Calculations on orthorhombic LaYPdGa in #38 with DFT-HSE06 yield a cell volume of 202.6 Å³ and a number of formula units Z of 2. With DFT-r2SCAN, we obtain for orthorhombic KF₃ in #19 a cell volume (Z = 4) of 253.0 Å³ and a volume per atom of 15.81 Å³. With PBE+D3(BJ), we obtain for trigonal GaAlP₂ in #156 a cell volume of 81.96 Å³ and a number of formula units Z of 1. Calculations on CaMgAg4Se8 in I-4 with TM yield a cell volume (28 atoms) of 633.7 Å³.